tetragonal CoGa$_{3}$ in P4$_{2}$/mnm; PBEsol; volume of the unit cell (16 atoms): 244.6 Å³
tetragonal Ca$_{2}$AuSb in I4/mmm; PET-OMAD-S (machine-learned potential); volume of the unit cell (Z = 2): 201.4 Å³
orthorhombic Pb$_{12}$Bi$_{2}$Se$_{15}$ in Cmcm; r2SCAN+rVV10; volume of the unit cell: 3356 Å³; number of atoms in the cell: 116; volume per atom: 28.93 Å³
Ta5VN3 in Cm; r²SCAN; volume of the unit cell (Z = 2): 232.1 Å³
CaBi2Cu2O4Se2 in I4/mmm; r2SCAN+rVV10; volume of the unit cell: 378.8 Å³; number of formula units Z: 2
orthorhombic Co$_{2}$Ge (dicobalt germanide) in Pnma; PBEsol; volume of the unit cell: 134.0 Å³; number of atoms in the cell: 12
trigonal Cu$_{2}$PbSnS$_{5}$ in P3m1; LDA; volume of the unit cell (Z = 1): 163.1 Å³
orthorhombic Rh$_{4}$Cu$_{3}$NiAl$_{4}$ in Amm2; SevenNet-l3i5 (machine-learned potential); volume of the unit cell (Z = 2): 381.4 Å³